DFT results

amorphous SiB1.207N1.241 (density 2.561 g/cm³)
functional: r2SCAN+rVV10
remark: a learned potential made the glass; this method failed its lab check; its conductivities tend to be low
k_AF (T = 600 K): 1.42 W/mK

amorphous Se-Te-Ge-P (35 at.% Te, 15 at.% Ge and 10 at.% P, balance Se)
functional: r2SCAN+rVV10
remark: a learned potential made the glass; this method failed its lab check; its conductivities tend to be low
k_AF (T = 600 K): 0.124 W/mK

amorphous tantalum lead oxide (Ta0.9Pb0.1O2.35)
functional: r2SCAN+rVV10
remark: a learned potential made the glass; this method failed its lab check; its conductivities tend to be low
k_AF (T = 100 K): 0.328 W/mK
k_AF (T = 150 K): 0.438 W/mK
k_AF (T = 200 K): 0.516 W/mK
k_AF (T = 250 K): 0.574 W/mK
k_AF (T = 400 K): 0.673 W/mK
k_AF (T = 500 K): 0.706 W/mK

amorphous Hf78Al22 oxide
functional: r2SCAN+rVV10
remark: a learned potential made the glass; this method failed its lab check; its conductivities tend to be low
k_AF (T = 100 K): 0.400 W/mK
k_AF (T = 150 K): 0.567 W/mK
k_AF (T = 200 K): 0.700 W/mK
k_AF (T = 250 K): 0.799 W/mK
k_AF (T = 400 K): 0.963 W/mK
k_AF (T = 500 K): 1.02 W/mK